Calculated properties

MnCoAl12 (Amm2), (010) surface, ending in 4 Al over MnCoAl4 | r²SCAN | work function: 4.1 eV
Gd2Au5Al10Si2 (I4/mmm), (105) surface, ending in Gd over Al | r²SCAN | work function: 3.9 eV
ZrCoP (Pnma), (100) facet, top layer P, then Co | r²SCAN | work function: 4.6 eV
ε-iron monosilicide, (100) facet, top layer FeSi, then FeSi | r²SCAN | work function: 4.3 eV
BaIrO2 (Cmcm), (010) surface, ending in Ba over 2 O | r²SCAN | work function: 1.9 eV
CsCl-type LaHg (Pm$\bar{3}$m), (100) facet, top layer Hg, then La | r²SCAN | work function: 4.1 eV
BaMg2Zn2Ge2 (R-3m), (11-20) surface, 6.7 Å film | PBEsol | work function: 3.5 eV
C15 ZrIr$_2$, (110) facet, top layer a half-occupied layer of Ir, then ZrIr | r²SCAN | work function: 4.5 eV
GdTl$_3$ (Pm$\bar{3}$m), (111) facet, top layer GdTl$_3$, then GdTl$_3$ | r²SCAN | work function: 3.8 eV